intermetallic Ir$_3$Zn (No. 194), spin-orbit: if heavy by the bands' velocities (r2SCAN, with PBEsol's spin-orbit correction) => r2SCAN plasma frequency 2.60 eV
FeAl3Si2 (Pbcn) by r2SCAN meta-GGA => r2SCAN plasma frequency 2.73 eV, r2SCAN resistivity of a square wire of width 8 nm at 300 K 53.8 uOhm cm, Ziman resistivity ρ$_e$-ph at T = 77 K 7.20 uOhm cm, electron transport lifetime τ$_{tr}$ at 300 K (Drude model, r2SCAN) 8.8 fs, phonon-limited (1/ρ)(dρ/dT) at T = 300 K from r2SCAN 0.403 % per K, resistivity anisotropy ρ$_{max}$/ρ$_{min}$ (r2SCAN) 2.89